{"compound": "ZB AsGa", "system": "Bi atom occupying a Ga lattice site", "method": "DD-RSH-CAM", "remark": "further charges may be stable", "ε(+1/+2) − Ev [eV]": 0.45, "Ec − ε(+1/+2) [eV]": 1.07, "ε(0/+1) − Ev [eV]": 0.91, "donor ionization energy (0/+1) [eV]": 0.61}
{"compound": "HfO₉Sr₃V₂", "space_group": "P-3m1", "system": "neutral O-site vacancy (next to 2 V), 30-site supercell", "method": "HSE06", "density of states within about 0.4 eV of the Fermi energy [states/eV per atom]": 0.082, "spin polarisation of the electronic states near the Fermi level [%]": 99.95, "total spin magnetic moment of the cell [μB]": 6, "maximum spin magnetic moment on a single atom [μB]": 1.395}
{"compound": "AlMgSe₄Y", "space_group": "Imma", "system": "vanadium atom occupying a Mg lattice site", "method": "HSE06", "ε(0/+1) − Ev [eV]": 0.69, "donor ionization energy (0/+1) [eV]": 0.71}
{"compound": "Fe₆GaGe", "space_group": "P4/mmm", "method": "r2SCAN", "average Bader volume of Fe [Å3]": 11.6, "average Bader volume of Ga [Å3]": 12.9, "average Bader volume of Ge [Å3]": 14.5}
{"compound": "PtSc₂Zn", "space_group": "Fm-3m", "method": "r2SCAN", "remark": "metallic, and in good metals electrons carry most of the heat", "B/G": 2.34, "compressional wave velocity [km/s]": 4.75, "shear-wave speed cs [km/s]": 2.48, "mean sound speed [km/s]": 2.77, "Debye temperature θD [K]": 315, "minimum lattice contribution to the thermal conductivity [W/m-K]": 0.79}
{"compound": "Ni2RhAl5", "space_group": "P2", "method": "r2SCAN", "E_f [eV per atom]": -0.51}
{"compound": "MnScInTe3", "space_group": "P21/m", "method": "r2SCAN+rVV10 shifted to the HSE06 gap", "n(0)": 3.21, "electronic part of the relative permittivity (εel)": 10.3, "index of refraction at 589 nm": 4.30, "long-wavelength birefringence": 0.089, "Δn at 589 nm": 0.589, "direct absorption onset at α = 1 μm⁻¹ [eV]": 1.54}
{"compound": "MgNi₃Sn₄Sr₂", "space_group": "P-4m2", "method": "r2SCAN", "nickel 3d occupation number per atom": 9.0, "occupied Ni 3d band center relative to the Fermi level [eV]": -1.56, "tin 5s occupation number per atom": 1.6, "occupied Sn 5s band center relative to the Fermi level [eV]": -7.45, "tin 5p occupation number per atom": 3.4, "occupied Sn 5p band center relative to the Fermi level [eV]": -2.46}
{"compound": "MnTi", "space_group": "Pm-3m", "method": "PBEsol+DMFT at 600 K with a fixed double counting, paramagnetic", "DMFT gap in the paramagnetic phase [eV]": 0.0, "m*/m_DFT from DMFT": 1.55, "coefficient of the T-linear electronic heat capacity per formula unit in DMFT [mJ/(mol K²)]": 10.9, "largest DMFT instantaneous local moment m_inst along the spin quantisation axis [μB]": 2.07, "long-time μ_loc (DMFT) [μB]": 0.64}
{"compound": "Gd3CuO6", "space_group": "P-1", "method": "r2SCAN, with a whole hole", "O K-edge XANES first-peak cross section (full core hole) [Mb]": 0.400, "full-core-hole first-peak position in O 1s XAS [eV]": 528.3, "first-inflection energy of the oxygen K absorption edge with a full 1s core hole [eV]": 527.9, "energy of the strongest O K-edge peak (full core hole) [eV]": 536.8}
{"compound": "Al₆Co₂Ni₃Ru", "space_group": "P2/m", "method": "CHGNet 0.3.0 (machine-learned potential)", "mean atomic volume [Å³/atom]": 12.2}
{"compound": "amorphous Hf60Al40 oxide", "method": "r2SCAN+rVV10", "remark": "a learned potential made the glass", "Cahill-Watson-Pohl minimum thermal conductivity at room temperature [W/m-K]": 1.0, "high-temperature amorphous limit of thermal conductivity (Cahill–Pohl) [W/m-K]": 1.2, "longitudinal wave velocity [km/s]": 5.37, "shear-wave velocity VS [km/s]": 2.82}